DFT results

[r2SCAN+U] Fe7(PO4)6 (P-1): formation energy from the elements = -2.20 eV per atom
[r2SCAN+rVV10] NiCrTe₂ (P2₁/c): absolute value of the nuclear quadrupole coupling constant of chromium = 4.54 MHz, highest pure quadrupole resonance frequency of chromium = 2.36 MHz
[r2SCAN] Ag₂Au (Immm): calculated energy gap = 0.00 eV
[HSE06+SOC] Ba₂AuN (R3̄m): Seebeck coefficient S (undoped, DOS scattering, 600 K) = -748 μV/K, Seebeck coefficient S (undoped, DOS scattering, 900 K) = -515 μV/K
[r2SCAN] Ho₂Zn₁₇ (P6₃/mmc): formation energy from the elements = -0.28 eV per atom
[r2SCAN] Cu₂C₃S₃ (P1̄), temperature: 300 K (remark: metallic, and in good metals electrons carry most of the heat; the lattice part leaves out scattering by electrons, so may be too high): κ_lat (a axis) = 0.83 W m-1 K-1, LTC along the b-axis = 1.7 W m-1 K-1, κL along c = 1.3 W m-1 K-1
[r2SCAN+rVV10] ZrTiFeNiSb₂ (I2₁2₁2₁): mass density = 7.74 g cm⁻³, energy above the convex hull of competing phases = 16 meV per atom, cohesion energy = 5.01 eV per atom
[r2SCAN] SrNiBN (P4/nmm): total solar absorptance of an opaque surface = 59 %, visible light transmittance of a 10 nm film = 39 %, width of the hyperbolic region = 0.00 eV, mean imaginary part of the interband dielectric function from 800 to 2500 nm = 11
[r2SCAN+SOC] HgMnTe2 (R3m): MCA constant = 2.36 MJ/m³, magnetocrystalline anisotropy (MCA) = 1.6 meV per magnetic atom, anisotropy field = 17 T, κ (magnetic hardness) = 4.93, theoretical limit of the magnetic energy product (BH)_max = 24 kJ/m³, spin magnetization = 0.35 T
[r2SCAN] Mo₆FeNi₃N₂ (P2₁): Vzz(Fe) = -2.73 ×10²¹ V/m², EFG asymmetry parameter η at the Fe site = 0.14
[r2SCAN] Ta₂Ni₂₁B₆ (Fm3̄m): G-modulus = 101 GPa, Young's modulus = 268 GPa, Poisson's ratio (μ) = 0.33, mass density = 9.73 g cm⁻³, bulk modulus B = 262 GPa, universal anisotropy index A^U = 0.00
[r2SCAN+rVV10] RbCdBrCl₂ (P4/mmm): mh* (ab plane) = 1.4 mₑ, c-axis hole effective mass = 0.38 mₑ
[r2SCAN+U] Ni₈FeO₉ (I4/mmm): atomic volume = 9.3 Å3/atom
[HSE06] Ta₄AlS₈ (F4̄3m), Br incorporated on the S sublattice (BrS) (3-fold site), 12.5% Br-doped: density of electronic states g(E) within roughly 0.4 eV on either side of the Fermi level = 0.023 states/eV per atom
[HSE06+SOC] orthorhombic perovskite sodium tantalate (Pnma), valence-band holes: (PF/τ)_max (300 K) = 31 ×10¹⁰ W/(m K² s), (PF/τ)_max (600 K) = 56 ×10¹⁰ W/(m K² s), (PF/τ)_max (900 K) = 68 ×10¹⁰ W/(m K² s)
[r2SCAN] Ti2Zn3Ga3 (Pmmm): Vzz(Ti) = -0.20 ×10²¹ V/m², EFG asymmetry parameter η at the Ti site = 0.98, absolute value of the nuclear quadrupole coupling constant of titanium = 1.20 MHz, highest pure quadrupole resonance frequency of titanium = 0.230 MHz
[r2SCAN] RhPd (P3m1): number of 4d electrons per rhodium atom in filled states = 8.1, centre of gravity of the occupied Rh 4d states with respect to the Fermi energy = -3.01 eV, number of 4d electrons per palladium atom in filled states = 9.2, centre of gravity of the occupied Pd 4d states with respect to the Fermi energy = -2.79 eV
[r2SCAN] Hf₃C₂N (Immm): energy below which phonons contribute half of the electrical resistivity at 77 K = 18 meV
[SG4] BaSr₃Cl₄I₄ (I4mm): calculated energy gap = 2.99 eV
[r2SCAN with HSE06 band edges] baddeleyite-type tantalum oxynitride, Si incorporated on the N sublattice (SiN), at the defect's most favorable μ limit: formation energy at the VBM for charge state 0 = 6.98 eV
[HSE06] V6O13 (C2/m): mass density = 3.95 g cm⁻³, energy above the convex hull of competing phases = 30 meV per atom [measured: density = 3.91 g/cm³]
[r2SCAN] TaVMo₂ (P4/mmm): interband part of Im ε(ω) at a photon energy of 0.5 eV = 52, interband part of Im ε(ω) at a photon energy of 0.75 eV = 35, interband part of Im ε(ω) at a photon energy of 1 eV = 29, interband part of Im ε(ω) at a photon energy of 1.25 eV = 27, interband part of Im ε(ω) at a photon energy of 1.5 eV = 27, interband part of Im ε(ω) at a photon energy of 2 eV = 22
[HSE06] Rb3Sc2TiSe6 (C2/m): calculated energy gap = 1.90 eV
[r2SCAN] Ca₃SiO (011) (Imma), top layer a half-occupied layer of O, then 2 Ca, from the bulk band edges: surface electron affinity (EA) = 2.85 eV